Simulation summary

We ran DFT (PBEsol) on W$_{2}$TaCN$_{2}$ [No. 8] and found that its volume of the unit cell is 123.7 Å³ and its number of atoms in the cell is 12.

When SnPdSb$_{2}$ [No. 65] is calculated with HSE06 hybrid DFT, the volume of the unit cell (8 atoms) is 195.5 Å³.

When Ga3B3As2Sb4 [Cm] is calculated with DFT (PBEsol), the unit cell volume (Z = 2) is 505.6 Å³ and the volume per atom is 21.07 Å³.

When Hf2ZrN [Immm] is calculated with DFT (PBEsol), the volume of the unit cell is 137.6 Å³ and the number of formula units Z is 2.

When PbBaSO$_{6}$ [No. 216] is calculated with r2SCAN meta-GGA, the cell volume is 554.7 Å³ and the number of formula units Z is 4.

When AgO$_{2}$F [No. 20] is calculated with rev-vdW-DF2, the volume of the unit cell is 210.1 Å³, the number of formula units Z is 4 and the volume per atom is 13.13 Å³.

When BaSr4N2S2 [C2/m] is calculated with r²SCAN+SOC, the cell volume V (18 atoms) is 470.6 Å³.

We ran r²SCAN+U on Mn$_{16}$Si$_{15}$O$_{48}$P [No. 1] and found that its cell volume (Z = 1) is 925.6 Å³ and its volume per atom is 11.57 Å³.

When Pb$_{2}$SeTe [No. 227] is calculated with DFT-LDA, the conventional cell volume is 1943 Å³, the number of atoms in the cell is 64 and the volume per atom is 30.35 Å³.

When GdFePt [Imma] is calculated with DFT (PBE), the unit cell volume (12 atoms) is 215.0 Å³ and the volume per atom is 17.92 Å³.

When CoRh$_{2}$W [No. 40] is calculated with DFT (PBEsol), the unit cell volume is 209.2 Å³, the number of formula units Z is 4 and the volume per atom is 13.08 Å³.

We ran PET-MAD-S 1.6 (machine-learned potential) on ZnHg$_{2}$Cd$_{2}$Te$_{5}$ [No. 8] and found that its unit cell volume is 676.8 Å³, its number of formula units Z is 2 and its volume per atom is 33.84 Å³.

We ran SevenNet-0 (machine-learned potential) on Rb2AgYF6 [Fm-3m] and found that its unit cell volume (40 atoms) is 801.5 Å³ and its volume per atom is 20.04 Å³.

We ran PET-OMat-S (machine-learned potential) on NbFeO$_{3}$ [No. 167] and found that its unit-cell volume (hexagonal axes) is 358.6 Å³ and its number of formula units Z is 6.

We ran r2SCAN meta-GGA on Nd2O2I [I4/mmm] and found that its cell volume V is 217.8 Å³, its number of formula units Z is 2 and its volume per atom is 21.78 Å³.

When Zn$_{3}$AuPdNi [No. 139] is calculated with DFT (PBEsol), the volume of the conventional unit cell (Z = 4) is 323.8 Å³ and the volume per atom is 13.49 Å³.

We ran r2SCAN meta-GGA on Ba2MgUO6 [Fm-3m] and found that its volume of the unit cell is 590.8 Å³ and its number of atoms in the cell is 40.

When Sn$_{2}$Te$_{5}$ [No. 12] is calculated with r²SCAN+rVV10, the cell volume V is 490.0 Å³ and the number of atoms in the cell is 14.

When Ir$_{2}$ScHf [No. 225] is calculated with r2SCAN meta-GGA, the cell volume (16 atoms) is 273.1 Å³.

When Cd$_{3}$PrP$_{3}$ [No. 194] is calculated with r²SCAN+rVV10, the conventional cell volume (14 atoms) is 333.1 Å³ and the volume per atom is 23.79 Å³.

We ran r2SCAN meta-GGA on ZrCu$_{2}$K$_{2}$Te$_{4}$ [No. 134] and found that its volume of the conventional unit cell is 555.3 Å³ and its number of atoms in the cell is 18.

When Cd(OH)$_{2}$·H$_{2}$O [No. 31] is calculated with r²SCAN+D3, the cell volume V (Z = 2) is 138.1 Å³.

We ran MACE-MPA-0 (machine-learned potential) on Ni$_{3}$Ru$_{3}$P$_{4}$ [No. 25] and found that its volume of the unit cell is 128.2 Å³, its number of formula units Z is 1 and its volume per atom is 12.82 Å³.

When AgBa$_{2}$As [No. 166] is calculated with r2SCAN meta-GGA, the volume of the conventional unit cell (hexagonal axes, Z = 3) is 480.3 Å³.